Simulation summary

[HSE06 hybrid DFT] titanium orthosilicate (TiSiO₄) (I4̄m2, no. 119), +1.2% uniaxial strain along [110]: calculated band gap = 3.61 eV
[r2SCAN+rVV10] Na2SiB3 (R-3m): formation energy = -0.08 eV per atom
[PBEsol with the coupling to phonons] Hf₂Zn (I4/mmm, no. 139): Sommerfeld coefficient γ = 7.26 mJ/(mol K²)
[DFT-LDA] Zn2ZrTiO6 (R3): hole mass (harmonic mean over directions) = 1.579 m_e
[PET-OMAD, quasi-harmonic to first order (on a structure that the potential relaxed and DFT didn't)] AsGeScZr (Cmcm, no. 63): mean linear thermal expansion at 300 K by a learned potential = 10.6 10⁻⁶/K, mean linear thermal expansion from 300 to 1000 K by a learned potential = 11.2 10⁻⁶/K, mean Grüneisen parameter at 300 K by a learned potential = 1.57, thermal expansion along a at 300 K by a learned potential = 5.8 10⁻⁶/K, thermal expansion along b at 300 K by a learned potential = 11.0 10⁻⁶/K, thermal expansion along c at 300 K by a learned potential = 15.0 10⁻⁶/K
[DFT (PBE)] AlGaLi₂O₄ (P2/m, no. 10): density = 4.15 g/cm³, energy above competing phases = 55 meV/atom, cohesive energy = 5.03 eV/atom
[r2SCAN meta-GGA] Cs₃Te₄V (I4̄3m, no. 217): density = 4.16 g/cm³, cohesive energy = 2.92 eV/atom
[the static χ⁽²⁾, static, by perturbation theory] H₂O₄RbTa (Pnma, no. 62): static d for like polarisations in the best direction = 0.00 pm/V, powder's static d = 0.00 pm/V
[r2SCAN meta-GGA] CaMg2GaN3 (R3m): largest coupling k² of a plate's longitudinal thickness vibration = 2.7 %, largest longitudinal piezoelectric strain coefficient d = 6.1 pC/N, largest longitudinal piezoelectric stress coefficient = 1.03 C/m², largest longitudinal piezoelectric voltage coefficient g = 45.5 mV m/N, hydrostatic piezoelectric coefficient = 0.8 pC/N, largest piezoelectric shear coefficient of any cut = 11.3 pC/N
[SevenNet-l3i5 (machine-learned potential)] AsLuO₃ (R3̄c, no. 167): lowest optical phonon at the zone centre (negative if imaginary) = -240.5 cm⁻¹
[r2SCAN+U] potassium ferrite (KFeO₂) (C2, no. 5): calculated band gap = 2.59 eV
[DFT (PBEsol)] Bi₄S₂Te (R3m, no. 160): net magnetic moment = 0.00 μB per atom
[r2SCAN meta-GGA] CKNO₅ (Pm, no. 6): formation energy = -1.14 eV per atom
[r2SCAN+rVV10] TlSe-type InGaSe2 (I4/mcm): net magnetic moment = 0.00 μB per atom
[r2SCAN+rVV10] Br₃CaIn (Cmcm, no. 63): mean mass of the heavier carrier = 1.65 mₑ, ratio of the heavier carrier's mean mass to the lighter one's = 3.17
[DFT (PBEsol)] CdBeSSe (P3m1): calculated band gap = 1.80 eV